Computed values

Q: What does DFT-r2SCAN give for VFeRuGe [No. 216]?
A: The energy of formation is -0.25 eV/atom.

Q: What does DFT-r2SCAN give for La₃N₂Se [No. 63]?
A: The energy of formation is -1.72 eV/atom.

Q: What does MS-PBEl give for CaB₂O₄ [No. 66]?
A: The energy of formation is -2.60 eV/atom.
As measured, CaB2O4 (Pbcn) has a formation enthalpy of -2077 kJ/mol (298 K).

Task: estimate the PET-OMAD-S (machine-learned potential) result for Sc₄Ga₅Si₃ [No. 8].
Answer: energy of formation -0.50 eV/atom

Task: estimate the r2SCAN+rVV10 result for C18H7F5 [C2/c].
Answer: energy of formation -0.18 eV/atom

Task: estimate the DFT-HSE06 result for Pb₂Zn₃S₂Te₃ [No. 160].
Answer: energy of formation -0.49 eV/atom

Q: What does DFT-PBEsol give for SnPbGe₂Si₂ [No. 2]?
A: The energy of formation is 0.17 eV/atom.

Q: What does DFT-r2SCAN give for Ca2MnSbO6 [C2/m] (remark: not the ground state)?
A: The energy of formation is -2.48 eV/atom.

Task: estimate the DFT-r2SCAN result for CoAgSnGe₂ [No. 59].
Answer: energy of formation 0.05 eV/atom

Q: What does r2SCAN+rVV10 give for Fe₂PdAl₃ [No. 164]?
A: The energy of formation is -0.38 eV/atom.

Task: estimate the r2SCAN+rVV10 result for C6H6BrCuNO4 [P21/c].
Answer: energy of formation -0.41 eV/atom

Task: estimate the r2SCAN+rVV10 result for YB₁₂ [No. 225].
Answer: energy of formation -0.27 eV/atom

Task: estimate the DFT (LDA) result for Zr2TeSe [Imma] (remark: doubtful: it includes the strain energy of another functional's geometry).
Answer: energy of formation -1.07 eV/atom

Q: What does DFT-r2SCAN give for CrVSiO5 [C2/c]?
A: The energy of formation is -2.72 eV/atom.

Task: estimate the r2SCAN+rVV10 result for Ti₂TaSe₆ [No. 12].
Answer: energy of formation -1.17 eV/atom

Task: estimate the DFT (LDA) result for CaMg₂Sb₂ [No. 164] (remark: doubtful: it includes the strain energy of another functional's geometry).
Answer: energy of formation -0.75 eV/atom